r²SCAN with HSE06 band edges gives crystalline TcW on top of HfO<sub>2</sub> (remark: a learned potential made the glass; doubtful) a hole barrier of 3.923 eV. r²SCAN gives HoZn<sub>3</sub> (space group Pnma) a states at the Fermi level per eV per atom of its element (Ho 5d) of 0.95 and a states at the Fermi level per eV per atom of its element (Zn 3d) of 0.010. LDA gives V<sub>2</sub>Sn (space group Cmcm) a volume of 15.0 Å³ per atom. PBEsol predicts that Sr<sub>2</sub>InSi (space group Amm2) has a formation energy of -0.45 eV per atom. r²SCAN+rVV10 gives Tl2TaCl4F2 (space group C2/m) a field gradient Vzz (Tl) of -3.88 ×10²¹ V/m², a field gradient's asymmetry (Tl) of 0.10, a field gradient Vzz (Ta) of -22.3 ×10²¹ V/m², a field gradient's asymmetry (Ta) of 0.03, a quadrupole coupling size (Ta) of 1706 MHz and a highest NQR line (Ta) of 366 MHz. r²SCAN+rVV10 shifted to the HSE06 gap gives C<sub>30</sub>H<sub>28</sub>N<sub>2</sub>O<sub>4</sub>S<sub>4</sub> (space group P-1) a computed onset above band gap of 0.08 eV, an onset of direct absorption at 10 per μm of 1.87 eV and an efficiency of an ideal solar cell 0.5 μm thick by direct absorption of 20.5 %. PET-OMat-S (machine-learned potential) gives RuCoCu<sub>2</sub>Al<sub>6</sub> (space group P3m1) an elastic constant C44 of 69.22 GPa, a Poisson's ratio (Hill average) of 0.262, a longitudinal speed of sound in a polycrystal of 6.529 km/s, a transverse speed of sound in a polycrystal of 3.705 km/s and an elastic Debye temperature of 499.5 K. HSE06 gives Lu<sub>Cu</sub> in SrLuCuS<sub>3</sub> (space group Cmcm) (remark: further charges may be stable) a transition level above valence band (+2/+1) of 2.12 eV, a transition level below conduction band (+2/+1) of 0.15 eV, a transition level above valence band (+1/0) of 2.23 eV and a transition level below conduction band (+1/0) of 0.04 eV. r²SCAN+U gives KFeCl<sub>2</sub>F (space group P4/mmm) an electrons per atom (filled shells, F 2p) of 5.7 and a band centre from the valence band top (filled shells, F 2p) of -4.41 eV. r²SCAN + spin-orbit coupling predicts that CaCuBi (space group P6<sub>3</sub>/mmc) (remark: The undoped crystal's own electrons and holes change the coefficient by 10 μV/K or more up to 10²⁰ per cm³ at 300 K, up to 10²⁰ at 600 K and up to 10²⁰ at 900 K, and the second set's often at heavier doping and lower temperature too. Those values, of which some even have their sign reversed, hang on the overlap, and on giving electrons and holes the same relaxation time. r2SCAN can close a real gap) has a undoped conductivity over relaxation time (300 K) of 22 ×10¹⁸ per Ω m s, a undoped conductivity over relaxation time (600 K) of 24 ×10¹⁸ per Ω m s and a undoped conductivity over relaxation time (900 K) of 28 ×10¹⁸ per Ω m s. PBEsol+DMFT gives Fe7Ni2 (space group P-3m1) a largest lasting moment of a d shell in the paramagnet of 2.180 μB and a largest instantaneous moment of a d shell of 2.552 μB. r²SCAN+rVV10 predicts that amorphous Hf75Si25 oxide (remark: a learned potential made the glass) has a mean Born charge (Hf) of 4.86 e, a mean Born charge (O) of -2.27 e and a mean Born charge (Si) of 3.59 e. r²SCAN predicts that Hf<sub>3</sub>Ni<sub>3</sub>PdAs<sub>4</sub> (space group Pm) has a volume of 16.4 Å³ per atom. r²SCAN gives ordered TiRhSb<sub>0.5</sub>As<sub>0.5</sub> (space group Pm) a gap slope with pressure of 3.3 meV/GPa, a computed gap slope with log volume of -0.53 eV, a computed least direct gap slope with log volume of -0.54 eV and a hydrostatic bulk modulus of 161 GPa. PET-OMAD-S (machine-learned potential) gives CaIr<sub>2</sub>SiPb (space group I4mm) (fixed CaIr<sub>2</sub>SiGe cell) a lowest optical phonon at the zone centre (negative if imaginary) of 92.97 cm⁻¹. r²SCAN+rVV10 predicts that Cs2RaBr4 (space group I-42d) has a distance to the next valence band of 0.00 eV.